Computed values

crystal, space group, system, functional, formation enthalpy [eV per atom]
Mn₅GeB₂, I4/mcm, -, r2SCAN meta-GGA, -0.3
LiPdH₂, R3̄m, -, r2SCAN meta-GGA, -0.3
GeNS₃, R3̄, -, r2SCAN+rVV10, 0.3
Y₂GaAlGe, Pmmn, -, r2SCAN meta-GGA, -0.7
Ba₂PtCuBi₂, P6̄m2, -, PET-MAD-S 1.6 (machine-learned potential), -0.8
Cs₂SrGe₂Se₂S₂, C2/m, -, r2SCAN meta-GGA, -1.2
La₄O₄TeS, P3̄m1, -, HSE06 hybrid DFT, -3.2
Ta₂MoSi₂, P4/mbm, -, PET-OMAD-S (machine-learned potential), -0.6
AgBS2, I-42d, -, r2SCAN meta-GGA, -0.3
Rb₂MgI₄, P2₁/m, -, r2SCAN meta-GGA, -1.5
ZnSnSe2, Pmn21, -, r2SCAN+rVV10, -0.6
Cs4PmAc3S8, R-3m, -, r2SCAN+rVV10, -2.2
Ga₄P₃Sb, Amm2, -, DFT (PBEsol), -0.3
Y₀.₂₆₇In₀.₇₃₃Te, Fm3̄m, random alloy, r2SCAN+rVV10, -0.8
Zr₃InN, Pm3̄m, -, HSE06 hybrid DFT, -0.9
RaInIO₆, P312, -, r2SCAN meta-GGA, -1.5